First-principles data

According to r2SCAN+rVV10, In5 Sb3 Sn1 Te1 [P1] has a calculated E$_{g}$^dir of 0.08 eV and a calculated band-gap energy (incl. SOC) of 0.00 eV.
According to HSE06, C$_{13}$H$_{18}$ClNO [P$\bar{1}$] has a calculated E$_{g}$^dir of 4.69 eV and a calculated band-gap energy (incl. SOC) of 4.69 eV.
At the r2SCAN+U level, CuCm2(SO4)2(TeO3)2 [P-1] shows a calculated E$_{g}$^dir of 2.55 eV and a calculated band-gap energy (incl. SOC) of 2.03 eV.
According to HSE06, CuC$_{3}$N$_{2}$H$_{4}$Cl$_{3}$ [P$\bar{1}$] has a calculated E$_{g}$^dir of 2.94 eV.
At the HSE06 level, Cl2 S2 V1 [C2/m] shows a calculated E$_{g}$^dir of 2.66 eV.
According to HSE06, Mn4 O5 Zn1 [I$\bar{4}$] has a calculated E$_{g}$^dir of 1.87 eV, a mass density of 4.69 g/cm³ and an energy above the lowest-energy combination of other phases of 14 meV per atom.
According to r²SCAN, Cs1 O7 Pa1 V2 [P4/mmm] has a calculated E$_{g}$^dir of 0.47 eV and a calculated band-gap energy (incl. SOC) of 0.37 eV.
According to r²SCAN, Co1 H1 Pu1 Sb1 [P3m1] has a calculated E$_{g}$^dir of 0.26 eV and a calculated band-gap energy (incl. SOC) of 0.08 eV.
At the HSE06 level, Cu1 Na3 Se4 Sn1 [P2$_{1}$/c] shows a calculated E$_{g}$^dir of 1.77 eV, a calculated band-gap energy (incl. SOC) of 1.73 eV and a calculated direct band gap with SOC of 1.73 eV. In experiments on Cu1 Na3 Se4 Sn1 (phase not stated), the band gap is 2.07 eV (single crystal).
According to HSE06, F6 Li1 Ru1 Sr1 [P312] has a calculated E$_{g}$^dir of 2.80 eV.
At the HSE06 level, Li2MoO4 [R-3] shows a calculated E$_{g}$^dir of 5.99 eV and a calculated band-gap energy (incl. SOC) of 5.94 eV.
According to HSE06, C1 I3 Li1 N2 Sr2 [Fd$\bar{3}$m] has a calculated E$_{g}$^dir of 5.30 eV, a calculated band-gap energy (incl. SOC) of 4.99 eV and a calculated direct band gap with SOC of 4.99 eV.